First-principles data

| Formula | Symmetry | Theory | Remark | Result |
|---|---|---|---|---|
| La₂Se₃ | R-3c | DFT-r2SCAN | - | volume of the conventional unit cell (hexagonal axes) 1009 Å³; number of atoms in the cell 30; volume per atom 33.62 Å³ |
| TiV₅Mo₂ | I4/mmm | DFT-PBEsol | - | volume of the conventional unit cell (Z = 2) 221.8 Å³ |
| Ca₂Ag₃F₈ | C2/m | DFT-r2SCAN | - | volume of the conventional unit cell (Z = 2) 358.8 Å³; volume per atom 13.80 Å³ |
| RhCuAl₂ | P4mm | PET-OMat-S (machine-learned potential) | - | volume of the conventional unit cell 56.01 Å³; number of atoms in the cell 4 |
| Rb4ZnAs2 | R-3m | DFT-PBEsol | - | volume of the conventional unit cell (hexagonal axes) 834.0 Å³; number of atoms in the cell 21 |
| Pa₂Sc₆C₇ | Fm-3m | DFT-r2SCAN | - | volume of the conventional unit cell (Z = 4) 903.6 Å³; volume per atom 15.06 Å³ |
| LaRh₂Si₂ | I4/mmm | DFT-r2SCAN | - | volume of the conventional unit cell 176.4 Å³; number of formula units Z 2; volume per atom 17.64 Å³ |
| BaAg₂S₂ | I4/mmm | DFT-PBEsol | - | volume of the conventional unit cell (Z = 2) 215.5 Å³; volume per atom 21.55 Å³ |
| Au₄Ag₂Sn₃ | C2/m | DFT-r2SCAN | - | volume of the conventional unit cell 368.0 Å³; number of atoms in the cell 18; volume per atom 20.45 Å³ |
| Hf₂Nb₃N₄ | P-3m1 | DFT-PBEsol | - | volume of the conventional unit cell 107.0 Å³; number of atoms in the cell 9 |
| GdPt | Pnma | DFT-PBEsol | - | volume of the conventional unit cell 175.0 Å³; number of atoms in the cell 8; volume per atom 21.88 Å³ |
| Zr₃Pt₂AuAl₃ | P-62m | PET-MAD-S 1.6 (machine-learned potential) | doubtful: it relaxed to a cell whose proportions differ from the given one's by over 8% | volume of the conventional unit cell (9 atoms) 162.2 Å³ |
| TaNbC₂ | P-6m2 | DFT (LDA) | - | volume of the conventional unit cell 50.92 Å³; number of atoms in the cell 4 |
| HfTi2Zn3 | P4/mmm | DFT-r2SCAN | - | volume of the conventional unit cell (Z = 1) 96.24 Å³ |
| NaSrGeNbO₆ | F-43m | DFT-r2SCAN | - | volume of the conventional unit cell 461.0 Å³; number of atoms in the cell 40; volume per atom 11.53 Å³ |
| ZnBe₄Se₅ | I-4 | DFT-r2SCAN | - | volume of the conventional unit cell 363.8 Å³; number of atoms in the cell 20 |
| β-HgB₄O₇ | - | DFT-r2SCAN | - | volume of the conventional unit cell 196.6 Å³; number of atoms in the cell 24; volume per atom 8.190 Å³ |
| BaPdGeSi₂ | I4mm | OFR2 | - | volume of the conventional unit cell (10 atoms) 201.8 Å³ |
| Pt₂PdAl | Fmmm | DFT-r2SCAN | - | volume of the conventional unit cell 469.2 Å³; number of formula units Z 8; volume per atom 14.66 Å³ |
| BaCa3Zn2N2As2 | Pm | DFT-HSE06 | - | volume of the conventional unit cell (10 atoms) 215.1 Å³ |
| Ti4Co3IrAs4 | P-43m | DFT-HSE06 | - | volume of the conventional unit cell (12 atoms) 177.8 Å³ |
| Y3Co2Sn4 | P-6 | DFT-PBEsol | - | volume of the conventional unit cell 188.1 Å³; number of atoms in the cell 9 |
| ZnWN₂ | P6₃mc | DFT-HSE06 | - | volume of the conventional unit cell (Z = 2) 83.44 Å³; volume per atom 10.43 Å³ |
| YScCTe | P-6m2 | DFT (LDA) | - | volume of the conventional unit cell (8 atoms) 151.9 Å³ |
| β′-AgZn | - | DFT-PBE | - | volume of the conventional unit cell (2 atoms) 32.04 Å³ |
| AlV₃ | Fm-3m | DFT-PBE | - | volume of the conventional unit cell (16 atoms) 222.7 Å³; volume per atom 13.92 Å³ |
| HfRhGe | P-62m | DFT-r2SCAN | - | volume of the conventional unit cell (Z = 3) 146.3 Å³ |
| InBP₂ | P3m1 | DFT-PBEsol | - | volume of the conventional unit cell 70.93 Å³; number of formula units Z 1 |
| Hf₅Pt₃C | P6₃/mcm | DFT-r2SCAN | - | volume of the conventional unit cell 310.3 Å³; number of formula units Z 2 |
| LiBaMgGaSiN4 | I41/a | r2SCAN+rVV10 | - | volume of the conventional unit cell 1774 Å³; number of formula units Z 16; volume per atom 12.32 Å³ |
| half-Heusler TiNiSb | - | DFT (LDA) | - | volume of the conventional unit cell 196.0 Å³; number of atoms in the cell 12 |
| BeCO3 | P213 | DFT-r2SCAN | - | volume of the conventional unit cell (Z = 4) 312.0 Å³ |